{"formula": "ZnHg₂CdS₃Se", "sg": "Pm", "xc": "Stillinger-Weber (force field)", "unit-cell volume [Å³]": 195.1, "number of formula units Z": 1}
{"formula": "PbZrN₂ (lead zirconium nitride)", "sg": "R3̄m", "xc": "SevenNet-0 (machine-learned potential)", "unit-cell volume (hexagonal axes) [Å³]": 182.8, "number of formula units Z": 3}
{"formula": "SnSi3C2Ge2", "sg": "Cm", "xc": "GFN1-xTB (tight binding)", "unit-cell volume (16 atoms) [Å³]": 256.2}
{"formula": "intermetallic MgLuPt₂Al₂", "sg": "P3̄m1", "xc": "DFT (r2SCAN)", "unit-cell volume [Å³]": 105.2, "number of formula units Z": 1}
{"formula": "GeSi₈C", "sg": "R3m", "xc": "HSE12", "unit-cell volume (hexagonal axes, Z = 3) [Å³]": 548.1, "volume per atom [Å³]": 18.27}
{"formula": "Ga₂PbCl₂F₆", "sg": "P3̄m1", "xc": "r²SCAN+rVV10", "unit-cell volume [Å³]": 221.8, "number of atoms in the cell": 11}
{"formula": "intermetallic Ag₂InSn", "sg": "P6̄m2", "xc": "DFT (LDA)", "unit-cell volume [Å³]": 79.93, "number of atoms in the cell": 4, "volume per atom [Å³]": 19.98}
{"formula": "Na₄ZnSb₂ (sodium zinc antimonide)", "sg": "R3̄m", "xc": "DFT-PBEsol", "unit-cell volume (hexagonal axes) [Å³]": 663.0, "number of formula units Z": 3}
{"formula": "UFeB₂ (uranium iron boride)", "sg": "Pnma", "xc": "DFT (r2SCAN)", "unit-cell volume (16 atoms) [Å³]": 178.7}
{"formula": "YMn6AlO9", "sg": "Cm", "xc": "r²SCAN+U", "unit-cell volume (Z = 2) [Å³]": 437.9}
{"formula": "Zr2GeSiO8", "sg": "C2", "xc": "DFT-PBE", "unit-cell volume [Å³]": 596.3, "number of formula units Z": 2}
{"formula": "intermetallic VPd₂Ni₂", "sg": "C2/m", "xc": "hybrid DFT (HSE06)", "unit-cell volume [Å³]": 126.7, "number of atoms in the cell": 10}
{"formula": "intermetallic BiIn₂", "sg": "Fm3̄m", "xc": "DFT (LDA)", "unit-cell volume (12 atoms) [Å³]": 391.1}
{"formula": "intermetallic OsRh₆Ir₄", "sg": "C2/m", "xc": "DFT (r2SCAN)", "unit-cell volume [Å³]": 306.0, "number of formula units Z": 2}
{"formula": "TaI2Br5", "sg": "I4mm", "xc": "r²SCAN+rVV10", "unit-cell volume [Å³]": 602.4, "number of formula units Z": 2, "volume per atom [Å³]": 37.65}
{"formula": "KScO₂ (potassium scandium oxide)", "sg": "P6₃/mmc", "xc": "WC", "unit-cell volume [Å³]": 107.3, "number of formula units Z": 2}
{"formula": "HgSc₂Se₄ (mercury scandium selenide)", "sg": "P4̄2m", "xc": "revTPSS", "unit-cell volume [Å³]": 206.4, "number of formula units Z": 1}
{"formula": "PbWO₄ (lead tungsten oxide)", "sg": "Cc", "xc": "hybrid DFT (HSE06)", "unit-cell volume [Å³]": 344.4, "number of formula units Z": 4}
{"formula": "intermetallic TiTa₄Nb₄", "sg": "I4/mmm", "xc": "DFT (r2SCAN)", "unit-cell volume (18 atoms) [Å³]": 322.6}
{"formula": "Mn₃VS₆ (manganese vanadium sulfide)", "sg": "R3", "xc": "DFT (r2SCAN)", "unit-cell volume (hexagonal axes) [Å³]": 534.6, "number of formula units Z": 3}
{"formula": "Ca2HfNb3Ir4", "sg": "C222", "xc": "DFT-PBEsol", "unit-cell volume [Å³]": 409.8, "number of formula units Z": 2, "volume per atom [Å³]": 20.49}
{"formula": "BeNa₂F₄ (beryllium sodium fluoride)", "sg": "I4̄2m", "xc": "DFT-PBEsol", "unit-cell volume [Å³]": 179.6, "number of atoms in the cell": 14, "volume per atom [Å³]": 12.83}
{"formula": "Te₅Br₂", "sg": "C2/c", "xc": "r²SCAN+rVV10", "unit-cell volume (Z = 4) [Å³]": 963.8}
{"formula": "TbSeO₃Cl", "sg": "Pnma", "xc": "DFT (r2SCAN)", "unit-cell volume [Å³]": 450.2, "number of formula units Z": 4}
{"formula": "intermetallic VNi₅", "sg": "P2/m", "xc": "DFT (r2SCAN)", "unit-cell volume (Z = 1) [Å³]": 64.92}
{"formula": "LaSnH (lanthanum tin hydride)", "sg": "P4/nmm", "xc": "DFT (r2SCAN)", "unit-cell volume (6 atoms) [Å³]": 145.3}
{"formula": "intermetallic BaEu₄Sc", "sg": "P4/mmm", "xc": "DFT (r2SCAN)", "unit-cell volume [Å³]": 259.2, "number of atoms in the cell": 6}
{"formula": "La₂GeTiO₆", "sg": "R3̄", "xc": "MACE-MPA-0 (machine-learned potential)", "unit-cell volume (hexagonal axes) [Å³]": 411.5, "number of formula units Z": 3}
{"formula": "SnGeO3", "sg": "P21/m", "xc": "rev-vdW-DF2", "remark": "doubtful: it relaxed to a cell whose proportions differ from the given one's by over 8%", "unit-cell volume [Å³]": 136.7, "number of formula units Z": 2}
{"formula": "intermetallic SrMgPd₂Zn", "sg": "I4̄m2", "xc": "DFT (r2SCAN)", "unit-cell volume [Å³]": 207.5, "number of atoms in the cell": 10}
{"formula": "NaLiHg₂I₆ (sodium lithium mercury iodide)", "sg": "Cm", "xc": "DFT-PBEsol", "unit-cell volume [Å³]": 734.6, "number of formula units Z": 2}
{"formula": "Ag2ZnGeS2Te2", "sg": "Fmm2", "xc": "r²SCAN0+SOC", "unit-cell volume [Å³]": 821.4, "number of formula units Z": 4}